{"formula": "trigonal Gd2GeI2", "sg": "P-3m1", "case": "temperature: 300 K", "xc": "r2SCAN+rVV10", "lattice contribution to the thermal conductivity [W/mK]": 5.2, "isotopically pure lattice thermal conductivity [W/mK]": 5.3, "lattice thermal conductivity of a polycrystal with 100 nm grains [W/mK]": 3.4, "lattice thermal diffusivity [mm²/s]": 4.3, "constant-volume volumetric heat capacity ρc_v [MJ/(m³ K)]": 1.21, "heat-capacity-weighted anharmonic linewidth-to-frequency ratio in percent": 0.70}
{"formula": "zinc-blende cadmium telluride", "case": "uniaxial ε_[110] = +4.5%, ε⊥ = 0", "xc": "PBEsol+D3(BJ)", "total energy per atom referenced to zero strain [meV/atom]": 13.38, "σ (uniaxial, tension positive) [GPa]": 2.861}
{"formula": "rhombohedral Y3Ir8In", "sg": "R3m", "xc": "DFT (r2SCAN)", "σ_abs/V for a small spherical nanoparticle in water at λ = 400–700 nm [μm²/μm³]": 13, "σ_abs/V for a small spherical nanoparticle in water at λ = 700–1350 nm [μm²/μm³]": 3.1}
{"formula": "rhombohedral NaDySe2", "sg": "R-3m", "case": "Zr-on-Dy substitution (Zr_Dy)", "xc": "hybrid DFT (HSE06)", "remark": "further charges may be stable; 4f levels left out", "trap level Et − Ev (+/0) [eV]": 2.08, "trap depth Ec − Et (+/0) [eV]": 0.53}
{"formula": "monoclinic Ca2PtSi2", "sg": "C2/m", "xc": "DFT (r2SCAN)", "reflectance at 450 nm [%]": 36, "reflectance at 550 nm [%]": 46, "reflectance at 633 nm [%]": 50, "reflectance at 650 nm [%]": 50}
{"formula": "K2PbF2Cl2", "sg": "I4/mmm", "xc": "SevenNet-l3i5 (machine-learned potential)", "V/N [Å^3/atom]": 28}
{"formula": "triclinic C8H8N2OS", "sg": "P-1", "xc": "r2SCAN + SOC", "spin-splitting energy ΔE (VB) [meV]": 0.00, "VB spin-splitting coefficient α [eV Å]": 0.00, "conduction band spin-splitting energy [meV]": 0.00, "CB spin-splitting coefficient α [eV Å]": 0.00}
{"formula": "orthorhombic SrY2S4", "sg": "Pnma", "xc": "hybrid DFT (HSE06)", "optical dielectric constant": 5.23, "real part of the refractive index": 2.29, "birefringence Δn": 0.061, "reflectance in the transparent region below the gap": 0.153, "electronic polarizability [Å³ per formula unit]": 24.1}
{"formula": "monoclinic MnVI6", "sg": "C2/m", "xc": "r2SCAN+U+rVV10", "g(EF) [per eV per atom]": 0.73}
{"formula": "amorphous As16Te84", "xc": "r2SCAN+D3", "remark": "a learned potential made the glass", "E_form [eV/atom]": 0.115}
{"formula": "NbS4", "sg": "C2/c", "case": "Cl on S's site, site 8f at 0.01 0.15 0.02", "xc": "r2SCAN+rVV10 with HSE06 band edges", "remark": "further charges may be stable", "number of unpaired spins in charge state 0": 1, "number of unpaired spins in charge state -1": 0.00}
{"formula": "monoclinic BiCdS2Br", "sg": "C2/m", "case": "antisite Bi on the Cd sublattice (Bi_Cd), 2c site at fractional coordinates (0, 0, 0.5), growth optimized for forming this defect", "xc": "r2SCAN with HSE06 band edges", "remark": "further charges may be stable", "midgap formation energy [eV]": -0.20}
{"formula": "trigonal RhRu2O6", "sg": "P321", "xc": "DFT (r2SCAN)", "magnetization M [μ_B/atom]": 0.1}
{"formula": "tetragonal Ca4Rh2Ag", "sg": "I4/mmm", "xc": "DFT (r2SCAN)", "plasma frequency ωp [eV]": 4.24, "RMS Fermi velocity [×10⁵ m/s]": 6.01, "product of resistivity and mean free path [×10⁻¹⁶ Ω m²]": 17.6, "ωp,min [eV]": 3.93, "maximum Drude plasma frequency [eV]": 4.80, "resistivity–mean free path product along the best axis [×10⁻¹⁶ Ω m²]": 14.1}
{"formula": "trigonal SrPdRhO6", "sg": "P312", "xc": "r2SCAN and HSE06", "optical dielectric constant": 10.6, "lattice contribution to the permittivity ε_latt": 8.52, "real part of the refractive index": 3.25, "birefringence Δn": 1.475, "reflectance in the transparent region below the gap": 0.281, "electronic polarizability [Å³ per formula unit]": 22.6}
{"formula": "triclinic monopotassium phosphate (KH2PO4)", "sg": "P-1", "xc": "DFT (r2SCAN)", "K0 [GPa]": 29, "experiment": "KH2PO4 (tetragonal, I-42d): bulk modulus 26.7 GPa (single crystal, 293 K, Reuss value from single-crystal elastic constants)"}